First-principles data

| Compound | Space group | Theory | Energy above hull [meV/atom] | Cohesive energy [eV/atom] | States at Fermi level [per eV per atom] | Unenhanced Sommerfeld coefficient [mJ/(mol K²)] | Density [g/cm³] | Formation energy with spin-orbit coupling [eV/atom] |
|---|---|---|---|---|---|---|---|---|
| Cr2Rh3Ir4 | C2/m, monoclinic | r2SCAN meta-GGA | 50 | 5.90 | 0.91 | 19.35 | 15.86 | -0.151 |